Simulation summary

La6P3OS2 (C2/m) by r²SCAN+rVV10 => volume-normalised absorption cross-section of a small spherical particle in water over 400–700 nm 9.6 μm²/μm³, volume-normalised absorption cross-section of a small spherical particle in water over 700–1350 nm 25 μm²/μm³
Sr₂Au₄Al₃Sn (P4̄m2) by r2SCAN => density of states at the Fermi energy including spin-orbit interaction 0.36 per eV per atom
CdBi₂O (P2/m), wavelength: 633, thickness: 10 by r2SCAN (remark: only rough, in a semimetal) => ω_p,mid/ω_p,max (principal values) 0.90
Ti₄SnTe₈ (R3̄m) by r²SCAN+rVV10 => mean atomic volume 29 Å³ per atom
MgO(100) [Fm3̄m] on top of Zn₂SnO₄(001) [Imma] [spinel (100)], fit 2 by r²SCAN+rVV10 => work of separation (WoS) 1.03 J/m^2, shortest interatomic distance across the interface 2.00 Å, dipole potential step across the interface -0.515 eV
BaAg2O2 (I41/amd), N on O's site, in equilibrium with the phases into which the crystal would decompose by r²SCAN with HSE06 band edges => formation energy in the +1 charge state with the Fermi level at the valence band maximum 3.81 eV, formation energy in the 0 charge state with the Fermi level at the valence band maximum 4.54 eV, formation energy in the -1 charge state with the Fermi level at the valence band maximum 6.08 eV
Rb₂TcBrCl₅ (I4mm) by r²SCAN+rVV10 shifted to the HSE06 gap => refractive index at 589 nm (E ⊥ c) 1.97, refractive index along the c axis at 589 nm 2.04
wurtzite aluminium nitride, vacancy-C pair (v_N–C_N) by PBE0 => binding energy E_b for C_N⁰ + v_N³⁺ -> (C_N-v_N)³⁺ (positive if bound) 0.39 eV, binding energy E_b for C_N⁰ + v_N²⁺ -> (C_N-v_N)²⁺ (positive if bound) 1.08 eV, binding energy E_b for C_N⁰ + v_N⁺ -> (C_N-v_N)⁺ (positive if bound) 0.58 eV, binding energy E_b for C_N⁻ + v_N⁺ -> (C_N-v_N)⁰ (positive if bound) 0.77 eV, binding energy E_b for C_N⁻ + v_N⁰ -> (C_N-v_N)⁻ (positive if bound) 0.33 eV, binding energy E_b for C_N⁻ + v_N⁻ -> (C_N-v_N)²⁻ (positive if bound) -0.07 eV
La₄P₃S (Cmmm) by G0W0 from r²SCAN => G0W0 electron lifetime at 2 eV 12.2 fs, inelastic mean free path of electrons at 2 eV from one-shot GW 1.7 nm, inelastic mean free path of electrons at 5 eV from one-shot GW 0.7 nm, τ_h at 2 eV (G₀W₀) 12.3 fs, hole λ_inel (2 eV, G₀W₀) 2.95 nm
RbAgMnTe₂ (Cmme) by r²SCAN+rVV10 => calculated E_g (direct) 2.10 eV, calculated E_g (with SOC) 1.91 eV
GeTe (germanium(II) telluride) (Pnma) by G0W0 from r²SCAN => calculated QP gap at the G0W0 level 0.78 eV; vs experiment: GeTe (amorphous): optical gap 0.7 eV (298 K, Tauc gap)
Y3Ni6Ge2 (Im-3m) by r2SCAN => E_form -0.6 eV/atom